{"compound": "Li2Ce2Ge3", "space_group": "Cmcm, No. 63", "method": "r²SCAN", "cell volume [Å³]": 587.7, "number of atoms in the cell": 28, "volume per atom [Å³]": 20.99}
{"compound": "CdIn2Cl4", "space_group": "I4/mmm, No. 139", "method": "r²SCAN+rVV10", "cell volume [Å³]": 409.9, "number of formula units Z": 2}
{"compound": "Mg2NiGe2", "space_group": "C2/m, No. 12", "method": "r²SCAN", "cell volume [Å³]": 335.8, "number of atoms in the cell": 20, "volume per atom [Å³]": 16.79}
{"compound": "B2NP", "space_group": "P3m1, No. 156", "method": "GGA-PBEsol", "cell volume [Å³]": 34.76, "number of formula units Z": 1, "volume per atom [Å³]": 8.691}
{"compound": "In2CrO5", "space_group": "Pnma, No. 62", "method": "r²SCAN+U", "cell volume (Z = 4) [Å³]": 368.6, "volume per atom [Å³]": 11.52}
{"compound": "h-BN", "space_group": "P63/mmc", "method": "rVV10", "cell volume [Å³]": 36.61, "number of formula units Z": 2}
{"compound": "Y2CoPtC", "space_group": "P4/mmm", "method": "GGA-PBEsol", "cell volume [Å³]": 85.36, "number of formula units Z": 1, "volume per atom [Å³]": 17.07}
{"compound": "Zn4Se3S", "space_group": "P-43m", "method": "rev-vdW-DF2", "cell volume [Å³]": 180.4, "number of formula units Z": 1}
{"compound": "FeCo6Ga5", "space_group": "P-3m1", "method": "r²SCAN", "cell volume (12 atoms) [Å³]": 139.0, "volume per atom [Å³]": 11.58}
{"compound": "Cu4In2Al2S6TeSe", "space_group": "P1, No. 1", "method": "GGA-PBEsol", "cell volume [Å³]": 332.7, "number of formula units Z": 1}
{"compound": "Na3Li2Fe3Zr4O15", "space_group": "P-62m", "method": "r²SCAN", "cell volume (27 atoms) [Å³]": 322.1, "volume per atom [Å³]": 11.93}
{"compound": "Ca2RuH6", "space_group": "Fm-3m", "method": "PET-MAD-S 1.6+D3(BJ) (machine-learned potential)", "cell volume (Z = 4) [Å³]": 361.7}